crystal; space group; functional; bulk elastic modulus [GPa]
triclinic V4O3F9; No. 1; r2SCAN+U; 28
monoclinic TaTe2 (tantalum(IV) telluride); No. 12; r2SCAN+rVV10; 35
TiV3O9; C2/m; r2SCAN+U; 151
tetragonal Mn2Pt9Ag; No. 123; r²SCAN; 223